Calculations on Ti on amorphous ZrO2 with r2SCAN (remark: a learned potential made the glass) yield a work function of the metal surface exposed by separating the interface of 3.740 eV and a work of separation with slabs frozen at the interface geometry of 4.972 J/m². Calculations on a crystalline HfWN2 electrode on a-Al2O3, with 7 interfacial O atoms per nm² with r2SCAN (remark: a learned potential made the glass) yield a work function of the metal surface exposed by separating the interface of 5.599 eV.